When orthorhombic Zn6Au5Mg (space group Immm, no. 71) is calculated with r²SCAN, the energy above hull is 44 meV/atom, the cohesive energy is 2.54 eV/atom, the states at Fermi level is 0.22 per eV per atom, the unenhanced Sommerfeld coefficient is 6.1 mJ/(mol K²), the density is 12.29 g/cm³ and the formation energy with spin-orbit coupling is -0.246 eV/atom.
We ran r²SCAN on TmNiAl2 (space group Cmcm) and found that its energy above hull is 0.0 meV/atom, its states at Fermi level is 0.39 per eV per atom, its unenhanced Sommerfeld coefficient is 3.64 mJ/(mol K²) and its density is 6.86 g/cm³.
When hexagonal BiCuCa (space group P63/mmc, no. 194) is calculated with r2SCAN+rVV10, the energy above hull is 53 meV/atom, the cohesive energy is 3.54 eV/atom, the states at Fermi level is 0.03 per eV per atom, the unenhanced Sommerfeld coefficient is 0.21 mJ/(mol K²), the density is 7.10 g/cm³ and the formation energy with spin-orbit coupling is -0.545 eV/atom.
We ran r²SCAN on tetragonal BeFe2Ti3 (space group P4/mmm, no. 123) and found that its energy above hull is 6 meV/atom, its cohesive energy is 4.74 eV/atom, its states at Fermi level is 0.15 per eV per atom, its unenhanced Sommerfeld coefficient is 2.04 mJ/(mol K²) and its density is 5.79 g/cm³.
When tetragonal InAg3Sr2Ge4 (space group P-4m2, no. 115) is calculated with r²SCAN, the energy above hull is 55 meV/atom, the cohesive energy is 3.34 eV/atom, the states at Fermi level is 0.27 per eV per atom, the unenhanced Sommerfeld coefficient is 6.3 mJ/(mol K²) and the density is 6.71 g/cm³.
We ran r2SCAN+rVV10 on Ag2TeSe2 (space group C2/m) and found that its energy above hull is 86 meV/atom, its cohesive energy is 2.85 eV/atom, its states at Fermi level is 0.21 per eV per atom, its unenhanced Sommerfeld coefficient is 2.50 mJ/(mol K²), its density is 6.95 g/cm³ and its formation energy with spin-orbit coupling is 0.000 eV/atom.
We ran r2SCAN+rVV10 on rhombohedral W2NbSe2S4 (space group R3m, no. 160) and found that its energy above hull is 56 meV/atom, its cohesive energy is 5.48 eV/atom, its states at Fermi level is 0.06 per eV per atom, its unenhanced Sommerfeld coefficient is 1.17 mJ/(mol K²), its density is 7.11 g/cm³ and its formation energy with spin-orbit coupling is -0.871 eV/atom.
When cubic InRhNiMg (space group F-43m, no. 216) is calculated with r²SCAN, the energy above hull is 23 meV/atom, the cohesive energy is 3.94 eV/atom, the states at Fermi level is 0.44 per eV per atom, the unenhanced Sommerfeld coefficient is 4.16 mJ/(mol K²) and the density is 8.30 g/cm³.
When La5Co2Ag2 (space group Cmce) is calculated with r²SCAN, the energy above hull is 115 meV/atom, the cohesive energy is 3.91 eV/atom, the states at Fermi level is 0.80 per eV per atom, the unenhanced Sommerfeld coefficient is 17.01 mJ/(mol K²) and the density is 7.14 g/cm³.
When orthorhombic Y3TeO7 (space group Cmcm, no. 63) is calculated with r²SCAN, the energy above hull is 125 meV/atom, the cohesive energy is 6.11 eV/atom, the states at Fermi level is 0.15 per eV per atom, the unenhanced Sommerfeld coefficient is 3.8 mJ/(mol K²), the density is 5.63 g/cm³ and the formation energy with spin-orbit coupling is -2.967 eV/atom.
We ran r²SCAN on hexagonal SnCu5U (space group P63/mmc, no. 194) and found that its energy above hull is 0.0 meV/atom, its cohesive energy is 4.13 eV/atom, its states at Fermi level is 0.47 per eV per atom, its unenhanced Sommerfeld coefficient is 7.77 mJ/(mol K²), its density is 10.35 g/cm³ and its formation energy with spin-orbit coupling is -0.097 eV/atom.
We ran r²SCAN on tetragonal Os2CaP2 (space group I4/mmm, no. 139) and found that its energy above hull is 0.0 meV/atom, its cohesive energy is 5.76 eV/atom, its states at Fermi level is 0.26 per eV per atom, its unenhanced Sommerfeld coefficient is 3.05 mJ/(mol K²), its density is 9.87 g/cm³ and its formation energy with spin-orbit coupling is -0.710 eV/atom.
When monoclinic PdBiCa2O6 (space group P21/c, no. 14) is calculated with r²SCAN, the energy above hull is 45 meV/atom, the cohesive energy is 4.57 eV/atom, the states at Fermi level is 0.23 per eV per atom, the unenhanced Sommerfeld coefficient is 5.4 mJ/(mol K²), the density is 6.39 g/cm³ and the formation energy with spin-orbit coupling is -1.764 eV/atom.
We ran r²SCAN on BaRh3B2 (space group P6/mmm) and found that its energy above hull is 20 meV/atom, its cohesive energy is 5.61 eV/atom, its states at Fermi level is 0.29 per eV per atom, its unenhanced Sommerfeld coefficient is 4.02 mJ/(mol K²) and its density is 9.19 g/cm³.
We ran r²SCAN on cubic Ga7Cu3 (space group Im-3m, no. 229) and found that its energy above hull is 84 meV/atom, its cohesive energy is 3.16 eV/atom, its states at Fermi level is 0.27 per eV per atom, its unenhanced Sommerfeld coefficient is 6.4 mJ/(mol K²) and its density is 7.13 g/cm³.
We ran r²SCAN on Ti5PtSb3 (space group P63/mcm) and found that its energy above hull is 12 meV/atom, its cohesive energy is 4.74 eV/atom, its states at Fermi level is 0.59 per eV per atom, its unenhanced Sommerfeld coefficient is 12.60 mJ/(mol K²), its density is 8.15 g/cm³ and its formation energy with spin-orbit coupling is -0.656 eV/atom.
We ran r2SCAN+rVV10 on tetragonal Ca7Sb3N2 (space group I4/mmm, no. 139) and found that its energy above hull is 29 meV/atom, its cohesive energy is 4.05 eV/atom, its states at Fermi level is 0.27 per eV per atom, its unenhanced Sommerfeld coefficient is 7.8 mJ/(mol K²), its density is 3.81 g/cm³ and its formation energy with spin-orbit coupling is -1.264 eV/atom.
When orthorhombic AlMnMgS4 (space group Imma, no. 74) is calculated with r²SCAN, the energy above hull is 42 meV/atom, the cohesive energy is 4.13 eV/atom, the states at Fermi level is 0.22 per eV per atom, the unenhanced Sommerfeld coefficient is 3.57 mJ/(mol K²) and the density is 2.91 g/cm³.
We ran r²SCAN on monoclinic Au3Ba6Ge (space group P21/m, no. 11) and found that its energy above hull is 62 meV/atom, its cohesive energy is 3.25 eV/atom, its states at Fermi level is 0.66 per eV per atom, its unenhanced Sommerfeld coefficient is 15.7 mJ/(mol K²), its density is 6.00 g/cm³ and its formation energy with spin-orbit coupling is -0.611 eV/atom.
We ran r²SCAN on CaZn10In (space group Pmmm) and found that its energy above hull is 110 meV/atom, its cohesive energy is 1.70 eV/atom, its states at Fermi level is 0.30 per eV per atom, its unenhanced Sommerfeld coefficient is 8.4 mJ/(mol K²) and its density is 6.59 g/cm³.
When tetragonal BiSn5Sb4 (space group I4/mmm, no. 139) is calculated with r2SCAN+rVV10, the energy above hull is 23 meV/atom, the cohesive energy is 3.09 eV/atom, the states at Fermi level is 0.38 per eV per atom, the unenhanced Sommerfeld coefficient is 9.0 mJ/(mol K²), the density is 7.40 g/cm³ and the formation energy with spin-orbit coupling is 0.013 eV/atom.
When Hf4In5Al2 (space group P2/m) is calculated with r²SCAN, the energy above hull is 45 meV/atom, the cohesive energy is 4.34 eV/atom, the states at Fermi level is 0.47 per eV per atom, the unenhanced Sommerfeld coefficient is 12.3 mJ/(mol K²), the density is 9.78 g/cm³ and the formation energy with spin-orbit coupling is -0.291 eV/atom.
When orthorhombic SnInHf4 (space group Cmmm, no. 65) is calculated with r²SCAN, the energy above hull is 79 meV/atom, the cohesive energy is 5.41 eV/atom, the states at Fermi level is 0.74 per eV per atom, the unenhanced Sommerfeld coefficient is 10.44 mJ/(mol K²), the density is 11.91 g/cm³ and the formation energy with spin-orbit coupling is -0.227 eV/atom.
When Pr2Fe17N3 (space group R-3m) is calculated with r²SCAN, the energy above hull is 90 meV/atom, the states at Fermi level is 0.34 per eV per atom, the unenhanced Sommerfeld coefficient is 17.8 mJ/(mol K²), the density is 7.45 g/cm³ and the net moment without 4f moments is 44.92 μB per formula unit.
We ran r²SCAN on monoclinic GaCu2TeSe2 (space group Cc, no. 9) and found that its energy above hull is 26 meV/atom, its cohesive energy is 3.38 eV/atom, its states at Fermi level is 0.45 per eV per atom, its unenhanced Sommerfeld coefficient is 6.36 mJ/(mol K²), its density is 5.83 g/cm³ and its formation energy with spin-orbit coupling is -0.385 eV/atom.
We ran r2SCAN+rVV10 on monoclinic Sn5Se5S (space group C2/m, no. 12) and found that its energy above hull is 74 meV/atom, its cohesive energy is 3.49 eV/atom, its states at Fermi level is 0.38 per eV per atom, its unenhanced Sommerfeld coefficient is 9.8 mJ/(mol K²), its density is 5.82 g/cm³ and its formation energy with spin-orbit coupling is -0.397 eV/atom.
We ran r²SCAN on orthorhombic Ru3Y2Si5 (space group Ibam, no. 72) and found that its energy above hull is 8 meV/atom, its cohesive energy is 5.94 eV/atom, its states at Fermi level is 0.16 per eV per atom, its unenhanced Sommerfeld coefficient is 3.7 mJ/(mol K²) and its density is 6.37 g/cm³.
When cubic Cu4IrZr (space group F-43m, no. 216) is calculated with r²SCAN, the energy above hull is 26 meV/atom, the cohesive energy is 5.03 eV/atom, the states at Fermi level is 0.82 per eV per atom, the unenhanced Sommerfeld coefficient is 11.58 mJ/(mol K²), the density is 11.26 g/cm³ and the formation energy with spin-orbit coupling is -0.296 eV/atom.
We ran r²SCAN on tetragonal NiAcSi3 (space group I4mm, no. 107) and found that its energy above hull is 0.0 meV/atom, its cohesive energy is 5.02 eV/atom, its states at Fermi level is 0.22 per eV per atom, its unenhanced Sommerfeld coefficient is 2.55 mJ/(mol K²), its density is 6.84 g/cm³ and its formation energy with spin-orbit coupling is -0.579 eV/atom.
We ran r2SCAN+rVV10 on tetragonal Bi2ZnCa (space group I4/mmm, no. 139) and found that its energy above hull is 44 meV/atom, its cohesive energy is 2.71 eV/atom, its states at Fermi level is 0.17 per eV per atom, its unenhanced Sommerfeld coefficient is 1.56 mJ/(mol K²), its density is 8.02 g/cm³ and its formation energy with spin-orbit coupling is -0.442 eV/atom.
We ran r²SCAN on orthorhombic PbPdNa (space group Fmmm, no. 69) and found that its energy above hull is 0.0 meV/atom, its cohesive energy is 3.00 eV/atom, its states at Fermi level is 0.40 per eV per atom, its unenhanced Sommerfeld coefficient is 2.85 mJ/(mol K²), its density is 8.35 g/cm³ and its formation energy with spin-orbit coupling is -0.330 eV/atom.
We ran r²SCAN on tetragonal Pd3Sr2GeSb4 (space group P-4m2, no. 115) and found that its energy above hull is 76 meV/atom, its cohesive energy is 3.66 eV/atom, its states at Fermi level is 0.34 per eV per atom, its unenhanced Sommerfeld coefficient is 8.0 mJ/(mol K²), its density is 7.21 g/cm³ and its formation energy with spin-orbit coupling is -0.665 eV/atom.